Simulation summary

Task: estimate the r²SCAN+rVV10 result for P6/mmm YCo5(0001) on F-43m InP(111)B.
Answer: shortest film–substrate distance 2.28 Å and interfacial dipole shift -1.34 eV

Q: What does r²SCAN+U give for Ba3Mn2O9Sc (space group P-3m1, #164)?
A: The EFG V_zz (Mn) is -0.16 ×10²¹ V/m², the manganese electric field gradient (EFG) asymmetry parameter is 0.00, the size of the Mn NMR quadrupolar coupling C_Q is 1.28 MHz, the highest ν_NQR(Mn) is 0.384 MHz, the EFG V_zz (Sc) is -0.19 ×10²¹ V/m² and the scandium electric field gradient (EFG) asymmetry parameter is 0.00.

Task: estimate the hybrid DFT (HSE06) result for HfGeO4 (space group I41/amd).
Answer: E_form -2.67 eV per atom

Task: estimate the DFT (r2SCAN) result for lanthanum on the aluminum site complexed with zirconium on the aluminum site in α-alumina.
Answer: (3+/2+) thermodynamic transition level above the valence band edge -0.49 eV, (2+/+) thermodynamic transition level above the valence band edge -0.06 eV, (+/0) thermodynamic transition level above the valence band edge 5.31 eV and (0/-) thermodynamic transition level above the valence band edge 6.18 eV